1. Ca6Sn2O (space group Fm-3m), (311) surface: DFT (r2SCAN) specific surface energy 0.84 J m-2
2. LaRu2B2 (space group I4/mmm): DFT (r2SCAN) zz component of the La electric-field-gradient tensor in its principal axis system -28.0 ×10²¹ V/m², La quadrupolar asymmetry parameter η_Q 0.00, magnitude of C_Q(La) 139 MHz, highest zero-field quadrupole resonance frequency of the La nuclei 29.8 MHz, zz component of the Ru electric-field-gradient tensor in its principal axis system 15.7 ×10²¹ V/m², Ru quadrupolar asymmetry parameter η_Q 0.00
3. hexagonal YMnO3 (space group P63cm): MS2 (remark: in its own antiferromagnetic order) net spin moment 0.00 μB per atom; vs observed: YMnO3 (hexagonal, P63cm): saturation moment per atom 0.04 μB (in a saturating field, average per Mn over oxygen-deficient strained film on Al2O3 with coexisting ferromagnetic and antiferromagnetic regions, SQUID magnetometry)
4. tetragonal Mg2CuGa8 (space group P4/mmm): DFT (r2SCAN) C11 92.7 GPa, C12 38.2 GPa, C13 58.1 GPa, C33 79.1 GPa, C44 9.9 GPa, C66 10.6 GPa
5. orthorhombic Sr3Rh2Ga (space group Pnma): DFT (r2SCAN) first-neighbor distance r(Rh–Ga) 2.45 Å, first-neighbor distance r(Sr–Rh) 3.04 Å
6. C13H12ClN3O4 (space group C2/c): r2SCAN+rVV10 VB1–VB2 splitting 0.09 eV
7. orthorhombic Sr2CuAg4Al5 (space group Amm2): DFT (r2SCAN) copper 3d occupation number per atom 9.8, occupied Cu 3d band centre relative to E_F -3.27 eV, silver 4d occupation number per atom 9.8, occupied Ag 4d band centre relative to E_F -5.51 eV, aluminum 3p occupation number per atom 2.7, occupied Al 3p band centre relative to E_F -3.12 eV
8. tetragonal Ba2MgAu3As4 (space group P-4m2): DFT (r2SCAN) CIELAB lightness L* 68, color coordinate a* -1, colour coordinate b* -1, chroma in the CIE L*a*b* colour space 1
9. trigonal Cr5Ga (space group P-3m1): DFT (r2SCAN) heat of formation -0.04 eV per atom
10. monoclinic HgCrPuO6 (space group C2/c): r2SCAN+U magnitude of the spin contribution to the chromium magnetic moment in the presence of SOC 2.27 μ_B, magnitude of the spin contribution to the plutonium magnetic moment in the presence of SOC 1.36 μ_B, total spin moment (SOC included) 3.93 μB per formula unit
11. Na2Al2TeS3 (space group C2): r2SCAN+rVV10 VB1–VB2 splitting 0.12 eV
12. amorphous Se-Te-Sb (35 at.% Te and 27 at.% Sb, balance Se): r2SCAN+rVV10 (remark: a learned potential made the glass) vibrational specific heat (harmonic, T = 500 K) 0.229 J/g·K, vibrational specific heat (harmonic, T = 600 K) 0.230 J/g·K
13. monoclinic La2Ni2Ag3 (space group C2/m): DFT (r2SCAN) heat of formation -0.23 eV per atom
14. orthorhombic Mg2RhIrO8 (space group Cmmm), temperature: 600 K: DFT (r2SCAN) intragrain lattice thermal conductivity along a for a grain size of 100 nm 5.4 W/m-K, b-axis lattice thermal conductivity of a single 100 nm grain 3.7 W/m-K, lattice thermal conductivity along the c axis within a single 100 nm grain 14 W/m-K
15. cubic LiSbF4 (space group P213): DFT (r2SCAN) position of the strongest infrared absorption band 520 cm-1, IR intensity of the most intense mode 480 km/mol, total IR intensity 2056 km/mol, highest infrared-active longitudinal optical mode frequency 646 cm-1
16. paraelectric Sn2P2S6: DFT (r2SCAN) electron band mass 0.60 mₑ
17. monoclinic Gd3BiO3(31-2) (space group C2/m): DFT (r2SCAN) specific surface energy 0.73 J m-2
18. tetragonal NbNi8 (space group I4/mmm): DFT (r2SCAN) electronic DOS in a window of about ±0.2 eV centered on the Fermi energy 0.991 states/eV per atom, DOS spin polarization near E_F -59.13 %, maximum local spin moment 0.381 μ_B
19. rhombohedral RbYS2 (space group R-3m), P substitutional on S: hybrid DFT (HSE06) (remark: further charges may be stable) trap level E_t − E_v (+3/+1) 0.62 eV, trap depth E_c − E_t (+3/+1) 2.64 eV, trap level E_t − E_v (+1/0) 1.09 eV, trap depth E_c − E_t (+1/0) 2.18 eV, trap level E_t − E_v (0/-1) 1.36 eV, trap depth E_c − E_t (0/-1) 1.91 eV
20. ScP (space group P63/mmc): DFT (r2SCAN) zz component of the Sc electric-field-gradient tensor in its principal axis system -1.15 ×10²¹ V/m², Sc quadrupolar asymmetry parameter η_Q 0.00, magnitude of C_Q(Sc) 6.11 MHz, highest zero-field quadrupole resonance frequency of the Sc nuclei 1.31 MHz
21. MAX-phase Nb2GeC: DFT-PBEsol basal-plane ρ_e-ph at 300 K 19.49 μΩ-cm, 300 K lattice-scattering resistivity along c 17.76 μΩ-cm, electron-phonon coupling constant λ 0.435, electron mean free path at 300 K 7.351 nm
22. orthorhombic NdPt (space group Cmcm): DFT (r2SCAN) shear elastic modulus 31.9 GPa, tensile modulus 86.5 GPa, Poisson ratio 0.36, theoretical density 11.7 g/cm³, bulk modulus under hydrostatic loading 99.5 GPa, A^U 0.40
23. orthorhombic HfSe5 (space group Cmcm): Meep, on r2SCAN wire grid polarizer contrast ratio at 365 nm 13.4 dB, optical transmission through the wire-grid polarizer (WGP) at 365 nm 69 %
24. cubic CuMnFe4O8 (space group F-43m): r2SCAN+rVV10 electronic DOS in a window of about ±0.4 eV centered on the Fermi energy 0.451 states/eV per atom, DOS spin polarization near E_F 62.13 %, maximum local spin moment 4.060 μ_B